Calculated properties

crystal & space group & case & theory & (3+/0) defect level above the top of the valence band [eV] & (3+/0) defect level below the bottom of the conduction band [eV] & acceptor ionization energy (0/-) [eV] & (0/-) defect level below the bottom of the conduction band [eV] \\
\hline
Sr3BN3 & P4/mmm & Co on Sr's site, site 1a at 0 0 0 & r2SCAN with HSE06 band edges & 0.08 & 1.25 & 1.13 & 0.19 \\